Simulation summary

Formula; Space group; Method; Result
SnGe₆Pb; R3m; DFT-LDA; "cell volume V (hexagonal axes) 622.1 Å³; number of formula units Z 3"
Ir-Cu-Al compound IrCuAl₆; P4/mmm; GGA-PBEsol; "volume of the unit cell 115.3 Å³; number of atoms in the cell 8"
Zn₄SSeTe₂; P3m1; GGA-PBE; "cell volume V 410.1 Å³; number of atoms in the cell 16; volume per atom 25.63 Å³"
Suzuki-type CdNa₆Cl₈; -; r²SCAN; "unit cell volume 1410 Å³; number of formula units Z 4"